SrAl2GeO6 (space group C2/c) | r2SCAN | electrons per atom (filled shells, Al 3p) 0.7 | band centre from the valence band top (filled shells, Al 3p) -2.99 eV | electrons per atom (filled shells, Ge 4s) 0.5 | band centre from the valence band top (filled shells, Ge 4s) -7.01 eV | electrons per atom (filled shells, Ge 4p) 1.0 | band centre from the valence band top (filled shells, Ge 4p) -3.83 eV
YAg6Ge2 (space group P4/mmm) | r2SCAN | electrons per atom (filled shells, Ge 4p) 3.2 | band centre from the Fermi level (filled shells, Ge 4p) -3.39 eV
Sr2Al3Si (space group R-3m) | r2SCAN | electrons per atom (filled shells, Al 3p) 2.4 | band centre from the Fermi level (filled shells, Al 3p) -2.88 eV | electrons per atom (filled shells, Si 3p) 3.3 | band centre from the Fermi level (filled shells, Si 3p) -2.50 eV
TlInICl (space group R3m) | r2SCAN+rVV10 | electrons per atom (filled shells, Tl 6s) 1.9 | band centre from the valence band top (filled shells, Tl 6s) -4.92 eV | electrons per atom (filled shells, Tl 6p) 0.9 | electrons per atom (filled shells, In 5s) 1.9 | band centre from the valence band top (filled shells, In 5s) -2.99 eV | electrons per atom (filled shells, In 5p) 0.9
VNiP2 (space group Pnma) | r2SCAN | electrons per atom (filled shells, V 3d) 4.2 | band centre from the Fermi level (filled shells, V 3d) -2.70 eV | electrons per atom (filled shells, Ni 3d) 8.8 | band centre from the Fermi level (filled shells, Ni 3d) -3.03 eV | electrons per atom (filled shells, P 3p) 3.6 | band centre from the Fermi level (filled shells, P 3p) -4.98 eV
CeGd2TaO7 (space group Cmcm) | r2SCAN+U | electrons per atom (filled shells, Gd 4f) 7.1 | band centre from the valence band top (filled shells, Gd 4f) -4.65 eV | electrons per atom (filled shells, Ta 5d) 2.3 | band centre from the valence band top (filled shells, Ta 5d) -6.31 eV | electrons per atom (filled shells, O 2p) 4.9 | band centre from the valence band top (filled shells, O 2p) -4.56 eV
Sr2IrPt3Sb4 (space group P-4m2) | r2SCAN | electrons per atom (filled shells, Ir 5d) 8.4 | band centre from the Fermi level (filled shells, Ir 5d) -2.45 eV | electrons per atom (filled shells, Pt 5d) 9.2 | band centre from the Fermi level (filled shells, Pt 5d) -3.74 eV | electrons per atom (filled shells, Sb 5s) 1.7 | band centre from the Fermi level (filled shells, Sb 5s) -10.12 eV
Sn2TeAt2 (space group R-3m) | r2SCAN+rVV10 | electrons per atom (filled shells, Sn 5s) 1.9 | band centre from the valence band top (filled shells, Sn 5s) -6.31 eV | electrons per atom (filled shells, Sn 5p) 1.9 | electrons per atom (filled shells, Te 5s) 1.8 | band centre from the valence band top (filled shells, Te 5s) -11.45 eV | electrons per atom (filled shells, Te 5p) 4.4